First-principles data

| compound | space group | system | functional | remark | result |
|---|---|---|---|---|---|
| MnP-type PtGe | - | (110)-oriented surface, 6.2 Å film | r2SCAN+SOC | - | density of states within about 0.2 eV of the Fermi level 0.369 states/eV per atom |
| Ga6AlSb7 | I-4m2, #119 | - | PBEsol | - | lowest optical phonon at the zone centre (negative if imaginary) 35.10 cm⁻¹; mean lattice thermal conductivity at 300 K 23.68 W/(m K); lattice thermal conductivity across the c axis at 300 K 26.62 W/(m K); mean lattice thermal conductivity at 300 K with a single isotope of each element 24.16 W/(m K) |
| NpAgSb2 | P4/nmm, #129 | - | r2SCAN | - | resistivity times mean free path along worst axis 448 ×10⁻¹⁶ Ω m² |
| PtBr2Cl2 | Cmmm, #65 | - | r2SCAN+rVV10 | - | electron effective mass 0.61 electron masses |
| Cmcm TiSi2(010) on F-43m VFeSb(100) | - | - | r2SCAN+rVV10 | this method failed a lab check: work of separation | work of separation 3.48 J/m² |
| WZr3Se4Te4 | P3m1, #156 | - | HSE06 | - | calculated band gap 0.00 eV |
| amorphous In0.12Te0.88 | - | - | r2SCAN with HSE06's shift | a learned potential made the glass | refractive index at 1550 nm 4.798 |
| Ca4PI5 | C2/m, #12 | - | r2SCAN+rVV10 | - | shear modulus 15.5 GPa; Young's modulus 38.3 GPa; Poisson ratio 0.23; density 3.91 g/cm³; hydrostatic bulk modulus 23.6 GPa; universal anisotropy index 0.35 |
| β-Ga2O3 | C2/m | Be on Ga's site next to interstitial H | r2SCAN | - | binding energy (positive if they attract) (Be_Ga(0) + H_i(+1) → Be_Ga–H_i(+1)) 0.46 eV; binding energy (positive if they attract) (Be_Ga(-1) + H_i(+1) → Be_Ga–H_i(0)) 0.96 eV |
| BaSnZnSb2 | Cmc21, #36 | - | PET-MAD-S 1.6 (machine-learned potential) | - | lowest optical phonon at the zone centre (negative if imaginary) 43.81 cm⁻¹ |
| Y4GeO8 | Pnma | Cl on O's site, site 4c at 0.12 0.25 0.78 | HSE06 | - | transition level above valence band (+1/-1) 3.63 eV; transition level below conduction band (+1/-1) 1.37 eV |
| MgH2 | Pa-3 | - | harmonic phonons in HSE06 (as a correction to r2SCAN's) | - | lowest optical phonon at Γ (negative if imaginary) by HSE06 150 cm⁻¹; highest phonon at Γ without the LO shift by HSE06 1333 cm⁻¹; lowest frequency by HSE06 among the waves that double the primitive cell (negative if imaginary) 124 cm⁻¹; most imaginary phonon (negative, or 0 if there is none) by HSE06 0 cm⁻¹; top of the phonon spectrum by HSE06 1358 cm⁻¹; mean phonon frequency by HSE06 740 cm⁻¹ |
| Mg4RhIrGe2 | P-6m2 | - | r2SCAN | - | elastic constant (C11) 225 GPa; elastic constant (C12) 111 GPa; elastic constant (C13) 45.7 GPa; elastic constant (C33) 135 GPa; elastic constant (C44) 61.3 GPa |
| PbMoCl6 | C2/c, #15 | - | r2SCAN+U+rVV10 | - | electron mass (at 17° from [10−1]) 8.9 m_e; electron mass (at 15° from [101]) 14 m_e; electron mass (along b) 41 m_e |
| Ca3PbSe4 | Pm-3m | - | r2SCAN+rVV10 | - | bulk modulus 54 GPa |
| WCrNi6 | Pmm2, #25 | +2% uniaxial strain along [010] | vdW-DF2 | - | density of states within about 0.4 eV of the Fermi level 0.966 states/eV per atom; largest spin moment on one atom 1.412 μB |
| SrGa2Se2S2 | Cccm, #66 | - | r2SCAN+rVV10 | - | percent change of axes for 1 percent of volume (a) 0.18; percent change of axes for 1 percent of volume (b) 0.42; percent change of axes for 1 percent of volume (c) 0.40 |
| TiNbP2 | R3m, #160 | on the lattice of ScNbP2 | r2SCAN | - | resistivity times mean free path, ρλ (in the basal plane) 15.00 10⁻¹⁶ Ω m²; resistivity times mean free path, ρλ (along c) 11.23 10⁻¹⁶ Ω m² |
| Sr2P2O2Se3 | C2/m, #12 | - | MACE-MPA-0 (machine-learned potential) | - | formation energy -1.52 eV per atom |
| BaAgAuGeSe4 | C2, #5 | - | r2SCAN+rVV10 and r2SCAN | - | mean electronic permittivity 7.46 |
| MgInGaSe4 | I-4, #82 | - | r2SCAN + SOC | - | valence split off energy 0.36 eV; valence spin splitting 0.00 meV; valence spin splitting coefficient α 0.06 eV Å; conduction spin splitting 0.00 meV; conduction spin splitting coefficient α 0.05 eV Å |
| Sc2Fe3Co | R-3m | - | r2SCAN | - | states at the Fermi level per eV per atom of its element (Sc 3d) 0.19; states at the Fermi level per eV per atom of its element (Fe 3d) 0.29; states at the Fermi level per eV per atom of its element (Co 3d) 0.16 |
| Zr2V2SiGe | I4mm, #107 | - | PET-OMat-S (machine-learned potential) | - | lowest optical phonon at the zone centre (negative if imaginary) 132.1 cm⁻¹ |
| phi-AgIn2 | - | -3% biaxial strain in the (110) plane | HSE06 | - | lowest optical phonon at the zone centre (negative if imaginary) 49.11 cm⁻¹ |
| Ta4WRh | P4/mmm, #123 | - | r2SCAN | - | resistivity times mean free path along worst axis 19.6 ×10⁻¹⁶ Ω m² |
| HfNbTi2O8 | Cmmm, #65 | (100)-oriented surface, 9.9 Å film | AM05 | - | calculated band gap 0.00 eV |
| Sc2WO6 | P42/mnm, #136 | H interstitial (H_i) | HSE06 | further charges may be stable | transition level above valence band (+1/0) 3.37 eV; transition level below conduction band (+1/0) 0.56 eV |
| BaHfSi3O9 | P-6c2, #188 | - | r2SCAN | - | mean Bader basin volume (Ba) 26.6 Å³; mean Bader basin volume (Hf) 9.8 Å³; mean Bader basin volume (Si) 2.8 Å³; mean Bader basin volume (O) 16.7 Å³ |
| CuAlTeS | I212121, #24 | (101)-oriented surface, Cu termination above S, from the bulk band edges | r2SCAN | - | surface ionization energy 5.16 eV |
| LiHoMgWN4 | Pc | - | DD-r2SCANH | 4f levels left out | calculated band gap 4.38 eV |
| La6Al2GeS14 | P3 | at 600 K | r2SCAN | - | median free path (heat carriers) 25 nm; median speed (heat carriers) 2.5 km/s; median lifetime (heat carriers) 7.6 ps |
| Al6As5Sb | P3m1, #156 | +3% biaxial strain in the (0001) plane, other dimensions held | r2SCAN | - | energy relative to the unstrained cell 22.26 meV/atom; mean in-plane stress, positive in tension 4.665 GPa |